Simulation summary

Compound, Space group, Functional, Remark, Electron effective mass [electron masses]
TlCrP2S7, C2, r²SCAN, -, 3.90
Ba₄CdTe₅, I4/mmm, vdW-DF2, -, 0.19
CsLaNb₂O₇, P4/mmm, r²SCAN, -, 0.57
ordered Sc₀.₅In₀.₅N, R3m, PBEsol+SOC, -, 0.19
ordered Ba₀.₅Sr₀.₅CaZnN₂, Amm2, GGA-PBEsol, doubtful, 0.36
C₅H₇Br₂N₅, Pnma, DFT-LDA, -, 2.37
ZnV₃O(PO₄)₃, P2₁, r²SCAN+U, -, 7.50
Li2NbAsO6, R-3, optPBE-vdW, -, 0.74